Computed values

| Formula | Symmetry | Case | Theory | Remark | Result |
|---|---|---|---|---|---|
| Sn3TeSe8 | R-3m | Sn on Te's site, in the growth that favours it most | r2SCAN+rVV10 with HSE06 band edges | further charges may be stable; Its formation energy is below zero at every Fermi level, so either the crystal takes up this defect in bulk, or a competing phase that would limit it isn't listed | formation energy at the VBM for charge state 0 -0.12 eV |
| SrMgP3O2N5 | No. 14 | La substitutional on Sr (LaSr), defect formation energy minimized over growth conditions | r2SCAN with HSE06 band edges | further charges may be stable | formation energy at the VBM for charge state +1 -2.45 eV |
| SrSiO3 | P-1 | P on Si's site, site 2i at 0.27 0.77 0.98, in the growth that favours it most | r2SCAN with HSE06 band edges | - | formation energy at the VBM for charge state +1 -2.91 eV; formation energy at the VBM for charge state -1 6.67 eV |
| Y(CN2)F | No. 11 | O substitutional on N (ON), 2e site (0.56, 0.25, 0.78), in equilibrium with the decomposition products of the host | r2SCAN with HSE06 band edges | - | formation energy at the VBM for charge state +1 0.12 eV; formation energy at the VBM for charge state 0 3.57 eV; formation energy at the VBM for charge state -1 6.69 eV |
| CdInPSe | No. 160 | interstitial H atom (H_i), defect formation energy minimized over growth conditions | r2SCAN+rVV10 with HSE06 band edges | - | formation energy at the VBM for charge state +1 0.63 eV; formation energy at the VBM for charge state 0 1.98 eV; formation energy at the VBM for charge state -1 3.46 eV |
| SrAl2Se4 | No. 66 | Fe substitutional on Al (FeAl), defect formation energy minimized over growth conditions | r2SCAN+rVV10 with HSE06 band edges | - | formation energy at the VBM for charge state +2 0.39 eV; formation energy at the VBM for charge state +1 0.06 eV; formation energy at the VBM for charge state 0 0.33 eV; formation energy at the VBM for charge state -1 2.38 eV; formation energy at the VBM for charge state -2 6.03 eV; formation energy at the VBM for charge state -3 11.04 eV |
| wurtzite-stannite Cu2HgSiSe4 | - | Hg-site vacancy (VHg), defect formation energy minimized over growth conditions | r2SCAN with HSE06 band edges | further charges may be stable | formation energy at the VBM for charge state 0 1.77 eV; formation energy at the VBM for charge state -1 1.81 eV; formation energy at the VBM for charge state -2 1.96 eV |
| fibrous red phosphorus | - | interstitial Li atom (Li_i), defect formation energy minimized over growth conditions | r2SCAN+rVV10 with HSE06 band edges | - | formation energy at the VBM for charge state +1 -0.99 eV; formation energy at the VBM for charge state 0 1.25 eV |
| Cu2MgSnTe4 | I-4 | N on Te's site, in the growth that favours it most | r2SCAN+rVV10 with HSE06 band edges | - | formation energy at the VBM for charge state 0 2.97 eV; formation energy at the VBM for charge state -1 3.02 eV |
| orthorhombic vanadium pentoxide | No. 59 | S substitutional on O (S_O), Wyckoff site 4e at 0.25, 0.1, 0.49, growth conditions giving the lowest defect formation energy | r2SCAN+rVV10 with HSE06 band edges | further charges may be stable | formation energy at the VBM for charge state +4 -3.88 eV; formation energy at the VBM for charge state +3 -2.12 eV; formation energy at the VBM for charge state +1 2.58 eV; formation energy at the VBM for charge state 0 4.30 eV |
| Ruddlesden-Popper strontium orthostannate | No. 139 | interstitial H atom (H_i), defect formation energy minimized over growth conditions | r2SCAN with HSE06 band edges | - | formation energy at the VBM for charge state +1 -1.76 eV; formation energy at the VBM for charge state -1 5.04 eV |
| La3AgO6 | No. 10 | Ag-site vacancy (VAg), atomic chemical potentials pinned by the products of host decomposition | r2SCAN with HSE06 band edges | - | formation energy at the VBM for charge state +3 -0.68 eV; formation energy at the VBM for charge state +2 0.33 eV; formation energy at the VBM for charge state 0 3.08 eV; formation energy at the VBM for charge state -1 4.56 eV; formation energy at the VBM for charge state -2 6.67 eV; formation energy at the VBM for charge state -3 7.92 eV |
| Sr2P2S6 | No. 14 | P-site vacancy (VP), defect formation energy minimized over growth conditions | r2SCAN with HSE06 band edges | further charges may be stable | formation energy at the VBM for charge state +3 0.07 eV; formation energy at the VBM for charge state +2 0.06 eV; formation energy at the VBM for charge state +1 -0.41 eV; formation energy at the VBM for charge state 0 2.02 eV; formation energy at the VBM for charge state -1 4.04 eV |
| TbBi2O4Br | P4/mmm | N on O's site, in the growth that favours it most | r2SCAN with HSE06 band edges | - | formation energy at the VBM for charge state +3 0.25 eV; formation energy at the VBM for charge state +2 1.18 eV; formation energy at the VBM for charge state 0 3.41 eV; formation energy at the VBM for charge state -1 4.67 eV |
| laurionite-type lead hydroxyiodide | - | I-site vacancy (VI), atomic chemical potentials pinned by the products of host decomposition | r2SCAN with HSE06 band edges | - | formation energy at the VBM for charge state +1 -1.33 eV; formation energy at the VBM for charge state 0 1.54 eV; formation energy at the VBM for charge state -1 4.66 eV |
| TlLuTe2 | No. 166 | interstitial H atom (H_i), defect formation energy minimized over growth conditions | r2SCAN+rVV10 with HSE06 band edges | - | formation energy at the VBM for charge state +1 2.26 eV; formation energy at the VBM for charge state 0 1.61 eV; formation energy at the VBM for charge state -1 1.62 eV |
| MgCdTeSe | No. 160 | Li substitutional on Mg (LiMg), defect formation energy minimized over growth conditions | r2SCAN+rVV10 with HSE06 band edges | - | formation energy at the VBM for charge state 0 0.55 eV; formation energy at the VBM for charge state -1 0.66 eV |
| TiSnO3 | No. 11 | Ti interstitial (Ti_i), defect formation energy minimized over growth conditions | r2SCAN+rVV10 with HSE06 band edges | further charges may be stable | formation energy at the VBM for charge state +1 3.52 eV |
| PtTeSe4 | No. 12 | Sb substitutional on Te (SbTe), defect formation energy minimized over growth conditions | r2SCAN+rVV10 with HSE06 band edges | further charges may be stable | formation energy at the VBM for charge state +1 -0.06 eV; formation energy at the VBM for charge state 0 0.04 eV |
| SrSi6N8 | No. 44 | Si-site vacancy (VSi), defect at 4d (0, 0.37, 0.49), synthesis conditions under which it forms most readily | r2SCAN with HSE06 band edges | - | formation energy at the VBM for charge state +1 7.30 eV; formation energy at the VBM for charge state 0 8.05 eV; formation energy at the VBM for charge state -1 9.31 eV; formation energy at the VBM for charge state -2 11.11 eV; formation energy at the VBM for charge state -3 13.95 eV; formation energy at the VBM for charge state -4 18.09 eV |
| Ba3Sn2O7 | No. 139 | Al substitutional on Sn (AlSn), defect formation energy minimized over growth conditions | r2SCAN with HSE06 band edges | further charges may be stable | formation energy at the VBM for charge state -1 2.89 eV |
| Dy2ZnS4 | No. 62 | Al substitutional on Zn (AlZn), defect formation energy minimized over growth conditions | r2SCAN with HSE06 band edges | further charges may be stable | formation energy at the VBM for charge state +1 -2.38 eV; formation energy at the VBM for charge state -1 4.37 eV |
| BeZnSi2As4 | No. 82 | Mn substitutional on Zn (MnZn), defect formation energy minimized over growth conditions | r2SCAN with HSE06 band edges | further charges may be stable | formation energy at the VBM for charge state -1 2.16 eV; formation energy at the VBM for charge state -2 4.46 eV |
| W7MoSe16 | P-6m2 | Se vacancy, site 6n at 0.5 0.5 0.37, in the growth that favours it most | r2SCAN+rVV10 with HSE06 band edges | - | formation energy at the VBM for charge state 0 2.12 eV; formation energy at the VBM for charge state -1 3.13 eV; formation energy at the VBM for charge state -2 4.85 eV |
| chalcopyrite MgSnAs2 | - | Mg-site vacancy (VMg), defect formation energy minimized over growth conditions | r2SCAN+rVV10 with HSE06 band edges | further charges may be stable | formation energy at the VBM for charge state +2 1.50 eV; formation energy at the VBM for charge state +1 1.81 eV; formation energy at the VBM for charge state 0 2.26 eV; formation energy at the VBM for charge state -1 2.82 eV; formation energy at the VBM for charge state -2 3.28 eV |
| Li2O | Pnma | Na on Li's site, site 4c at 0.01 0.25 0.16, in the growth that favours it most | r2SCAN with HSE06 band edges | - | formation energy at the VBM for charge state +1 -0.44 eV; formation energy at the VBM for charge state 0 0.44 eV |
| KCu4AsS4 | P21 | Cu vacancy, site 2a at 0.13 0.49 0.39, in the growth that favours it most | r2SCAN with HSE06 band edges | - | formation energy at the VBM for charge state 0 1.02 eV; formation energy at the VBM for charge state -1 1.15 eV |
| BiGaTeO6 | No. 149 | Pb substitutional on Bi (PbBi), defect formation energy minimized over growth conditions | r2SCAN with HSE06 band edges | - | formation energy at the VBM for charge state 0 0.91 eV; formation energy at the VBM for charge state -1 1.92 eV |
| zinc blende GeSi | No. 216 | Ge on the Si site (GeSi), defect formation energy minimized over growth conditions | r2SCAN with HSE06 band edges | - | formation energy at the VBM for charge state 0 -0.05 eV |
| YCuSe2 | C2/m | interstitial Y, in the growth that favours it most | r2SCAN with HSE06 band edges | further charges may be stable | formation energy at the VBM for charge state +3 0.76 eV; formation energy at the VBM for charge state +2 1.58 eV; formation energy at the VBM for charge state +1 2.95 eV |
| Y3InO6 | No. 148 | Cl substitutional on O (ClO), 18f site at (0.03, 0.21, 0.4), most favorable growth conditions for the defect | r2SCAN with HSE06 band edges | - | formation energy at the VBM for charge state +1 -1.47 eV; formation energy at the VBM for charge state -1 7.29 eV |
| ZnGa2SiAs4 | I-42m | Pm on Zn's site, in the growth that favours it most | r2SCAN with HSE06 band edges | - | formation energy at the VBM for charge state +1 1.93 eV; formation energy at the VBM for charge state 0 3.55 eV; formation energy at the VBM for charge state -1 5.38 eV; formation energy at the VBM for charge state -2 7.07 eV; formation energy at the VBM for charge state -3 9.12 eV |